First-principles data

r²SCAN+rVV10 with dielectric-dependent hybrid r²SCAN band edges gives a cubic AlAs (110)/cubic Ge (110) stack (remark: this method missed its lab check) a conduction band lineup (AlAs measured from Ge) of 0.26 eV. As measured, the interface of Ge with AlAs has a conduction band offset of 0.55 eV (AlAs's edge is the higher, 300 K).
DFT-HSE06 predicts that Re replacing Ge in a-O-Ge (33.3 at.% Ge, balance O) (remark: this method missed its lab check; a learned potential made the glass) has a site-to-site standard deviation of the vertical transition level (+2 → +1) relative to the valence band maximum of 0.48 eV, a site-to-site standard deviation of the vertical transition level (+1 → +2) relative to the valence band maximum of 0.10 eV, a site-to-site standard deviation of the vertical transition level (+1 → 0) relative to the valence band maximum of 0.24 eV, a site-to-site standard deviation of the vertical transition level (0 → +1) relative to the valence band maximum of 0.30 eV, a site-to-site standard deviation of the vertical transition level (0 → -1) relative to the valence band maximum of 0.31 eV and a site-to-site standard deviation of the vertical transition level (-1 → 0) relative to the valence band maximum of 0.24 eV.
DFT-HSE06 gives orthorhombic SrCaIr2Fe2Sn4 (No. 21) (remark: not the ground state) a cell volume per atom of 22.3 Å³/atom.
DFT-HSE06 gives rhombohedral HgPb3S3Se (No. 160) a theoretical lowest direct band-gap energy E_dir of 1.057 eV.
r²SCAN+U gives rhombohedral SrNi(SO4)2 (No. 148) (at 600 K) a median free path of the heat carriers of 4.6 nm, a median speed of heat-carrying phonons of 2.7 km/s and a median lifetime of heat-carrying phonons of 1.4 ps.
DFT-r2SCAN gives orthorhombic Mn5Ge3 (No. 55) a formation enthalpy of -0.13 eV/atom.
DFT-r2SCAN predicts that tetragonal SrNi2Si2N (213) (No. 139) (no spin) has a γ_surf of 1.52 J m⁻².
DFT-r2SCAN predicts that monoclinic CuSi2P3 (No. 9) (remark: signs depend on the cell's orientation) has a piezoelectric strain constant d31 of 0.5 pC/N, a piezoelectric strain constant d32 of 0.6 pC/N, a piezoelectric strain constant d33 of -1.7 pC/N and a piezoelectric strain constant d35 of 0.6 pC/N.